hybrid DFT (HSE06) predicts that MnVCrWO8 [#35] (remark: another spin order may be lower) has a total spin moment per formula unit of 8.00 μB.

r2SCAN+U+rVV10 gives K6FeBr8 [#139] a total spin moment per formula unit of 4.00 μB.

DFT (r2SCAN) predicts that Rh2Sb3P3 [#148] has a total spin moment per formula unit of 0.00 μB.

DFT (r2SCAN) predicts that Ca2Mg7Tc(CN2)10 [P-3m1] (remark: the magnetic order is undecided) has a total spin moment per formula unit of 1.00 μB.

DFT (r2SCAN) predicts that Ti2MnCo [P4/mmm] has a total spin moment per formula unit of 0.24 μB.

hybrid DFT (HSE06) predicts that Cu2Zn2SiS2Cl2 [I-4m2] has a total spin moment per formula unit of 0.00 μB.

DFT (r2SCAN) gives Ba2CuSi [P63/mmc] a total spin moment per formula unit of 0.00 μB.

DFT (r2SCAN) predicts that LaMgBeH7 [P1] has a total spin moment per formula unit of 0.00 μB.

DFT (r2SCAN) gives MnNi2 [#141] (remark: the magnetic order is undecided) a total spin moment per formula unit of 4.88 μB.

hybrid DFT (HSE06) predicts that Co8Pt [#139] has a total spin moment per formula unit of 15.76 μB.

DFT (r2SCAN) gives Ni2IrInB [#123] a total spin moment per formula unit of 0.00 μB.

hybrid DFT (HSE06) predicts that Na2ZrO3 (sodium zirconate) [#15] has a total spin moment per formula unit of 0.00 μB.

r2SCAN+U gives CaF2 (calcium fluoride) [#162] a total spin moment per formula unit of 0.00 μB.

DFT-PBE gives BiVTe4 [#10] (remark: another spin order may be lower) a total spin moment per formula unit of 0.91 μB.

DFT-PBEsol gives Fe2Co3Zn [#164] (remark: another spin order may be lower) a total spin moment per formula unit of 9.21 μB.

r2SCAN+U predicts that FePt2ScO6 [#66] has a total spin moment per formula unit of 0.00 μB.

DFT-PBE gives LaCrZn4 [#189] (remark: another spin order may be lower) a total spin moment per formula unit of 3.58 μB.

DFT-PBE gives CsNbTeO6 [Imma] a total spin moment per formula unit of 0.00 μB.

DFT-PBE gives Zr2Sn [P4/nmm] a total spin moment per formula unit of 0.00 μB.

DFT-PBE predicts that CrCoNiGa [#216] has a total spin moment per formula unit of 3.97 μB.

DFT (r2SCAN) gives RbNa2Ni3F9 [#194] a total spin moment per formula unit of 0.00 μB.

r2SCANh gives B20 chromium monosilicide (remark: the magnetic order is undecided) a total spin moment per formula unit of 0.5 μB.

r2SCAN+U predicts that Mn2VF6 [P42/mnm] has a total spin moment per formula unit of 0.00 μB.

DFT-PBEsol predicts that ZrTiV2O8 [#1] (remark: another spin order may be lower) has a total spin moment per formula unit of 2.00 μB.

SCAN+rVV10 predicts that Cu3P2O8 [P-1] (remark: not the ground state) has a total spin moment per formula unit of 3.00 μB.

DFT (r2SCAN) predicts that Cu6GeWS8 [#216] has a total spin moment per formula unit of 0.00 μB.

r2SCAN+rVV10 predicts that LaPSeS3 [#110] has a total spin moment per formula unit of 0.00 μB.

DFT-PBEsol predicts that Nb2WVO8 [#35] (remark: not the ground state) has a total spin moment per formula unit of 2.31 μB.

vdW-DF3-opt2 gives PtSnSe [#198] a total spin moment per formula unit of 0.00 μB.

DFT (r2SCAN) predicts that Y15Au16Sb [Fm-3m] has a total spin moment per formula unit of 0.00 μB.

DFT (r2SCAN) predicts that GdOs4GeSi [#65] has a total spin moment per formula unit of 0.05 μB.

DFT (r2SCAN) predicts that SrCd2Te2O7 [#5] has a total spin moment per formula unit of 0.00 μB.